Calculated properties

With LDA, we obtain for RuAl intermetallic (P4/mmm, tetragonal) an in-plane ρλ product of 5.553 10⁻¹⁶ Ω m² and a ρλ along the c-axis of 5.444 10⁻¹⁶ Ω m².
Calculations on Ba2CuAgC (barium copper silver carbide) (P4/mmm, tetragonal) with PBEsol yield an in-plane ρλ product of 30.78 10⁻¹⁶ Ω m², a ρλ along the c-axis of 17.49 10⁻¹⁶ Ω m², a ν_VRH of 0.290, an aggregate compressional wave velocity VP of 3.671 km s⁻¹, a transverse wave speed cT in a polycrystalline solid of 1.997 km s⁻¹ and a Debye temperature from elastic constants of 227.4 K.
Calculations on Ga3C (R-3m) (on the lattice of Al3C) with PBEsol yield an in-plane ρλ product of 8.219 10⁻¹⁶ Ω m² and a ρλ along the c-axis of 10.69 10⁻¹⁶ Ω m².